Computed values

Within SCAN+rVV10, IrTl2SbO8 [Cmmm] is found to have a unit cell volume of 308.8 Å³, a number of formula units Z of 2 and a volume per atom of 12.87 Å³.